{"formula": "LiSbTe3O12", "sg": "P2", "xc": "DFT (r2SCAN)", "hull distance [meV per atom]": 17, "cohesive energy of the solid [eV per atom]": 3.84, "calculated density [g/cm^3]": 5.57, "formation enthalpy with spin-orbit coupling [eV per atom]": -1.173}
{"formula": "C16H14N4O6", "sg": "P21/c, #14", "xc": "r2SCAN+rVV10", "hull distance [meV per atom]": 229, "cohesive energy of the solid [eV per atom]": 5.12, "calculated density [g/cm^3]": 1.64}
{"formula": "Ba2VO4", "sg": "P21/c, #14", "xc": "r2SCAN+U", "hull distance [meV per atom]": 0.0, "calculated density [g/cm^3]": 5.33}
{"formula": "NaPu(HF2)2F2", "sg": "P21/c", "xc": "r2SCAN+U", "hull distance [meV per atom]": 71, "calculated density [g/cm^3]": 4.96}
{"formula": "RaSr2As2", "sg": "P-3m1, #164", "xc": "r2SCAN+rVV10", "hull distance [meV per atom]": 0.0, "cohesive energy of the solid [eV per atom]": 3.64, "calculated density [g/cm^3]": 4.90, "formation enthalpy with spin-orbit coupling [eV per atom]": -1.309}
{"formula": "NaCa3RhO6", "sg": "R-3c", "xc": "DFT (r2SCAN)", "hull distance [meV per atom]": 0.0, "cohesive energy of the solid [eV per atom]": 5.02, "calculated density [g/cm^3]": 4.20}
{"formula": "GaTaO4", "sg": "C2/m", "xc": "DFT (r2SCAN)", "hull distance [meV per atom]": 11, "cohesive energy of the solid [eV per atom]": 6.37, "calculated density [g/cm^3]": 7.01, "formation enthalpy with spin-orbit coupling [eV per atom]": -2.673}
{"formula": "nickel tantalate (NiTa2O6)", "sg": "P321, #150", "xc": "r2SCAN+U", "hull distance [meV per atom]": 0.0, "calculated density [g/cm^3]": 8.70, "formation enthalpy with spin-orbit coupling [eV per atom]": -2.790}
{"formula": "RbAc2CoO5", "sg": "P4/mbm, #127", "xc": "r2SCAN+U", "hull distance [meV per atom]": 25, "calculated density [g/cm^3]": 7.56, "formation enthalpy with spin-orbit coupling [eV per atom]": -2.652}
{"formula": "Cu2MnAsO6", "sg": "P1", "xc": "r2SCAN+U", "hull distance [meV per atom]": 100, "calculated density [g/cm^3]": 5.92}
{"formula": "Tl(SO4)(OH)", "sg": "P1, #1", "xc": "DFT (r2SCAN)", "hull distance [meV per atom]": 10, "cohesive energy of the solid [eV per atom]": 3.87, "calculated density [g/cm^3]": 5.33, "formation enthalpy with spin-orbit coupling [eV per atom]": -1.160}
{"formula": "Li2CdGeBr6", "sg": "R3, #146", "xc": "r2SCAN+rVV10", "hull distance [meV per atom]": 33, "cohesive energy of the solid [eV per atom]": 2.90, "calculated density [g/cm^3]": 4.40}